PrO(NO<sub>3</sub>) (Pcca, orthorhombic), temperature: 300 by self-consistent phonons (a learned potential corrected by r2SCAN+rVV10, on DFT's structure as the potential relaxed it when warm) -> vibrational free energy at room temperature from SCPH with an r2SCAN-corrected potential 62.2 meV atom⁻¹, SCPH phonon entropy S<sub>ph</sub>(300 K) from an ML potential with an r²SCAN correction 114.6 J/(mol K), onset temperature of phonon stability (SCPH, ML potential corrected to r²SCAN) 0.0 K, lattice anharmonicity σ at room temperature (SCPH with an r²SCAN-corrected force field, zero-point effects omitted) 0.28
BaAl2Te4 (I422), element: Ba by PBEsol, harmonic, at constant volume -> isochoric heat capacity at T = 298 K from harmonic lattice dynamics (DFT-PBEsol) 165.2 J/(mol K)
PrInSn<sub>2</sub> (P4/mmm, tetragonal) by PBEsol, quasi-harmonic to first order, at constant pressure, with the electrons' part, if any -> constant-pressure heat capacity at room temperature calculated with PBEsol 102.0 J/(mol K)
LaC6 (R-3m) by PBEsol, harmonic -> edge ratio ν<sub>high</sub>/ν<sub>low</sub> of the lowest-frequency vibrational band gap calculated with PBEsol (1 if no gap opens) 1, PBEsol zero-point energy 139.5 meV atom⁻¹, phonon entropy at 298 K calculated with the PBEsol functional 82.6 J/(mol K), isochoric heat capacity at T = 298 K from harmonic lattice dynamics (DFT-PBEsol) 82.6 J/(mol K)